Calculated properties

tetragonal MoLa3N5 (I4/mcm), p-type carriers
functional: HSE06 + spin-orbit coupling
Seebeck coefficient S at T = 900 K and doping concentration 1e+18 cm⁻³: 775 μV K⁻¹
Seebeck coefficient S at T = 900 K and doping concentration 1e+19 cm⁻³: 579 μV K⁻¹
Seebeck coefficient S at T = 900 K and doping concentration 1e+20 cm⁻³: 381 μV K⁻¹
Seebeck coefficient S at T = 900 K and doping concentration 1e+21 cm⁻³: 184 μV K⁻¹

rock-salt NaH, n-type conduction
functional: r2SCAN + spin-orbit coupling
Seebeck coefficient S at T = 900 K and doping concentration 1e+18 cm⁻³: -691 μV K⁻¹
Seebeck coefficient S at T = 900 K and doping concentration 1e+19 cm⁻³: -493 μV K⁻¹
Seebeck coefficient S at T = 900 K and doping concentration 1e+20 cm⁻³: -297 μV K⁻¹
Seebeck coefficient S at T = 900 K and doping concentration 1e+21 cm⁻³: -123 μV K⁻¹

triclinic SnInSe3 (P-1), p-type carriers
functional: r2SCAN + spin-orbit coupling
remark: The undoped crystal's own electrons and holes change the coefficient by 10 μV/K or more up to 10²¹ per cm³ at 300 K, up to 10²¹ at 600 K and up to 10²¹ at 900 K, and the second set's often at heavier doping and lower temperature too. Those values, of which some even have their sign reversed, hang on the overlap, and on giving electrons and holes the same relaxation time. r2SCAN can close a real gap. HSE06 gives these bands no gap
Seebeck coefficient S at T = 900 K and doping concentration 1e+18 cm⁻³: 1 μV K⁻¹
Seebeck coefficient S at T = 900 K and doping concentration 1e+19 cm⁻³: 1 μV K⁻¹
Seebeck coefficient S at T = 900 K and doping concentration 1e+20 cm⁻³: 1 μV K⁻¹
Seebeck coefficient S at T = 900 K and doping concentration 1e+21 cm⁻³: -1 μV K⁻¹

elpasolite AlNaRb2F6 (Fm-3m), p-type carriers
functional: HSE06 + spin-orbit coupling
remark: The holes are so heavy that they may hop rather than move in bands, which the calculation assumes
Seebeck coefficient S at T = 900 K and doping concentration 1e+18 cm⁻³: 911 μV K⁻¹
Seebeck coefficient S at T = 900 K and doping concentration 1e+19 cm⁻³: 712 μV K⁻¹
Seebeck coefficient S at T = 900 K and doping concentration 1e+20 cm⁻³: 514 μV K⁻¹
Seebeck coefficient S at T = 900 K and doping concentration 1e+21 cm⁻³: 315 μV K⁻¹

orthorhombic ZnCu2SiS4 (Pmn21), n-type conduction
functional: HSE06 + spin-orbit coupling
Seebeck coefficient S at T = 900 K and doping concentration 1e+18 cm⁻³: -533 μV K⁻¹
Seebeck coefficient S at T = 900 K and doping concentration 1e+19 cm⁻³: -342 μV K⁻¹
Seebeck coefficient S at T = 900 K and doping concentration 1e+20 cm⁻³: -198 μV K⁻¹
Seebeck coefficient S at T = 900 K and doping concentration 1e+21 cm⁻³: -111 μV K⁻¹

NdSb (Fm-3m), electrons
functional: r2SCAN + spin-orbit coupling
remark: The undoped crystal's own electrons and holes change the coefficient by 10 μV/K or more up to 10²⁰ per cm³ at 300 K, up to 10²¹ at 600 K and up to 10²¹ at 900 K, and the second set's often at heavier doping and lower temperature too. Those values hang on the overlap, and on giving electrons and holes the same relaxation time. r2SCAN can close a real gap. In the DFT code and without spin-orbit coupling, HSE06 gives these bands no gap
Seebeck coefficient S at T = 900 K and doping concentration 1e+18 cm⁻³: -20 μV K⁻¹
Seebeck coefficient S at T = 900 K and doping concentration 1e+19 cm⁻³: -20 μV K⁻¹
Seebeck coefficient S at T = 900 K and doping concentration 1e+20 cm⁻³: -22 μV K⁻¹
Seebeck coefficient S at T = 900 K and doping concentration 1e+21 cm⁻³: -32 μV K⁻¹

triclinic Mo2La2O9 (P1), p-type carriers
functional: r2SCAN + spin-orbit coupling
Seebeck coefficient S at T = 900 K and doping concentration 1e+18 cm⁻³: 756 μV K⁻¹
Seebeck coefficient S at T = 900 K and doping concentration 1e+19 cm⁻³: 558 μV K⁻¹
Seebeck coefficient S at T = 900 K and doping concentration 1e+20 cm⁻³: 359 μV K⁻¹
Seebeck coefficient S at T = 900 K and doping concentration 1e+21 cm⁻³: 158 μV K⁻¹

Ag2Sc2ZrS6 (P-31m), electrons
functional: HSE06 + spin-orbit coupling
Seebeck coefficient S at T = 900 K and doping concentration 1e+18 cm⁻³: -709 μV K⁻¹
Seebeck coefficient S at T = 900 K and doping concentration 1e+19 cm⁻³: -511 μV K⁻¹
Seebeck coefficient S at T = 900 K and doping concentration 1e+20 cm⁻³: -315 μV K⁻¹
Seebeck coefficient S at T = 900 K and doping concentration 1e+21 cm⁻³: -137 μV K⁻¹

monoclinic KSbB2O6 (Cc), n-type conduction
functional: r2SCAN + spin-orbit coupling
Seebeck coefficient S at T = 900 K and doping concentration 1e+18 cm⁻³: -584 μV K⁻¹
Seebeck coefficient S at T = 900 K and doping concentration 1e+19 cm⁻³: -386 μV K⁻¹
Seebeck coefficient S at T = 900 K and doping concentration 1e+20 cm⁻³: -198 μV K⁻¹
Seebeck coefficient S at T = 900 K and doping concentration 1e+21 cm⁻³: -66 μV K⁻¹

triclinic WO3, n-type conduction
functional: r2SCAN + spin-orbit coupling
Seebeck coefficient S at T = 900 K and doping concentration 1e+18 cm⁻³: -664 μV K⁻¹
Seebeck coefficient S at T = 900 K and doping concentration 1e+19 cm⁻³: -466 μV K⁻¹
Seebeck coefficient S at T = 900 K and doping concentration 1e+20 cm⁻³: -269 μV K⁻¹
Seebeck coefficient S at T = 900 K and doping concentration 1e+21 cm⁻³: -95 μV K⁻¹

monoclinic Cd2P3I (C2/c), p-type carriers
functional: r2SCAN + spin-orbit coupling
Seebeck coefficient S at T = 900 K and doping concentration 1e+18 cm⁻³: 707 μV K⁻¹
Seebeck coefficient S at T = 900 K and doping concentration 1e+19 cm⁻³: 511 μV K⁻¹
Seebeck coefficient S at T = 900 K and doping concentration 1e+20 cm⁻³: 317 μV K⁻¹
Seebeck coefficient S at T = 900 K and doping concentration 1e+21 cm⁻³: 141 μV K⁻¹

orthorhombic Ga2Sr3N4 (Pnna), p-type carriers
functional: r2SCAN + spin-orbit coupling
Seebeck coefficient S at T = 900 K and doping concentration 1e+18 cm⁻³: 842 μV K⁻¹
Seebeck coefficient S at T = 900 K and doping concentration 1e+19 cm⁻³: 644 μV K⁻¹
Seebeck coefficient S at T = 900 K and doping concentration 1e+20 cm⁻³: 446 μV K⁻¹
Seebeck coefficient S at T = 900 K and doping concentration 1e+21 cm⁻³: 247 μV K⁻¹

HoVO4 (I41/amd), holes
functional: hybrid DFT (HSE06)
Seebeck coefficient S at T = 900 K and doping concentration 1e+18 cm⁻³: 873 μV K⁻¹
Seebeck coefficient S at T = 900 K and doping concentration 1e+19 cm⁻³: 674 μV K⁻¹
Seebeck coefficient S at T = 900 K and doping concentration 1e+20 cm⁻³: 476 μV K⁻¹
Seebeck coefficient S at T = 900 K and doping concentration 1e+21 cm⁻³: 282 μV K⁻¹

tetragonal Zn2AgBO4 (I-42m), n-type conduction
functional: r2SCAN + spin-orbit coupling
remark: The undoped crystal's own electrons and holes change the coefficient by 10 μV/K or more up to 10¹⁸ per cm³ at 900 K, and the second set's often at heavier doping and lower temperature too. Those values hang on the gap, and on giving electrons and holes the same relaxation time. r2SCAN usually makes a gap too narrow. HSE06 gives these bands a gap of 2.09 eV
Seebeck coefficient S at T = 900 K and doping concentration 1e+18 cm⁻³: -434 μV K⁻¹
Seebeck coefficient S at T = 900 K and doping concentration 1e+19 cm⁻³: -291 μV K⁻¹
Seebeck coefficient S at T = 900 K and doping concentration 1e+20 cm⁻³: -122 μV K⁻¹

orthorhombic PdSe2, n-type conduction
functional: HSE06 + spin-orbit coupling
Seebeck coefficient S at T = 900 K and doping concentration 1e+18 cm⁻³: -130 μV K⁻¹
Seebeck coefficient S at T = 900 K and doping concentration 1e+19 cm⁻³: -350 μV K⁻¹
Seebeck coefficient S at T = 900 K and doping concentration 1e+20 cm⁻³: -250 μV K⁻¹
Seebeck coefficient S at T = 900 K and doping concentration 1e+21 cm⁻³: -106 μV K⁻¹

tetragonal KSrAsO4·8H2O (I41md), p-type carriers
functional: HSE06 + spin-orbit coupling
remark: The holes are so heavy that they may hop rather than move in bands, which the calculation assumes
Seebeck coefficient S at T = 900 K and doping concentration 1e+18 cm⁻³: 829 μV K⁻¹
Seebeck coefficient S at T = 900 K and doping concentration 1e+19 cm⁻³: 631 μV K⁻¹
Seebeck coefficient S at T = 900 K and doping concentration 1e+20 cm⁻³: 432 μV K⁻¹
Seebeck coefficient S at T = 900 K and doping concentration 1e+21 cm⁻³: 232 μV K⁻¹

monoclinic MoBa2O3F4 (Cc), p-type carriers
functional: r2SCAN + spin-orbit coupling
remark: The holes are so heavy that they may hop rather than move in bands, which the calculation assumes
Seebeck coefficient S at T = 900 K and doping concentration 1e+18 cm⁻³: 843 μV K⁻¹
Seebeck coefficient S at T = 900 K and doping concentration 1e+19 cm⁻³: 644 μV K⁻¹
Seebeck coefficient S at T = 900 K and doping concentration 1e+20 cm⁻³: 446 μV K⁻¹
Seebeck coefficient S at T = 900 K and doping concentration 1e+21 cm⁻³: 246 μV K⁻¹

MgSnF4 (P-1), electrons
functional: HSE06 + spin-orbit coupling
Seebeck coefficient S at T = 900 K and doping concentration 1e+18 cm⁻³: -781 μV K⁻¹
Seebeck coefficient S at T = 900 K and doping concentration 1e+19 cm⁻³: -583 μV K⁻¹
Seebeck coefficient S at T = 900 K and doping concentration 1e+20 cm⁻³: -385 μV K⁻¹
Seebeck coefficient S at T = 900 K and doping concentration 1e+21 cm⁻³: -189 μV K⁻¹

orthorhombic TaLaCa2N4 (Pmn21), p-type carriers
functional: HSE06 + spin-orbit coupling
Seebeck coefficient S at T = 900 K and doping concentration 1e+18 cm⁻³: 779 μV K⁻¹
Seebeck coefficient S at T = 900 K and doping concentration 1e+19 cm⁻³: 580 μV K⁻¹
Seebeck coefficient S at T = 900 K and doping concentration 1e+20 cm⁻³: 383 μV K⁻¹
Seebeck coefficient S at T = 900 K and doping concentration 1e+21 cm⁻³: 194 μV K⁻¹

AgCu2PS4 (I-42m), electrons
functional: HSE06 + spin-orbit coupling
Seebeck coefficient S at T = 900 K and doping concentration 1e+18 cm⁻³: -644 μV K⁻¹
Seebeck coefficient S at T = 900 K and doping concentration 1e+19 cm⁻³: -450 μV K⁻¹
Seebeck coefficient S at T = 900 K and doping concentration 1e+20 cm⁻³: -277 μV K⁻¹
Seebeck coefficient S at T = 900 K and doping concentration 1e+21 cm⁻³: -144 μV K⁻¹

orthorhombic Tl2P2S6 (Immm), p-type carriers
functional: HSE06 + spin-orbit coupling
Seebeck coefficient S at T = 900 K and doping concentration 1e+18 cm⁻³: 777 μV K⁻¹
Seebeck coefficient S at T = 900 K and doping concentration 1e+19 cm⁻³: 579 μV K⁻¹
Seebeck coefficient S at T = 900 K and doping concentration 1e+20 cm⁻³: 380 μV K⁻¹
Seebeck coefficient S at T = 900 K and doping concentration 1e+21 cm⁻³: 179 μV K⁻¹

calcite (CaCO3), n-type conduction
functional: r2SCAN + spin-orbit coupling
Seebeck coefficient S at T = 900 K and doping concentration 1e+18 cm⁻³: -836 μV K⁻¹
Seebeck coefficient S at T = 900 K and doping concentration 1e+19 cm⁻³: -637 μV K⁻¹
Seebeck coefficient S at T = 900 K and doping concentration 1e+20 cm⁻³: -439 μV K⁻¹
Seebeck coefficient S at T = 900 K and doping concentration 1e+21 cm⁻³: -243 μV K⁻¹